We ran PET-OMATPES (a learned potential that was trained on r2SCAN), at its own relaxed structure and not DFT's on L21 Ni2NbAl and found that its unit cell volume is 211.7 Å³, its number of formula units Z is 4 and its volume per atom is 13.23 Å³.

We ran HSEsol on antifluorite Mg2Ge [No. 225] and found that its unit cell volume (Z = 4) is 255.0 Å³ and its volume per atom is 21.25 Å³.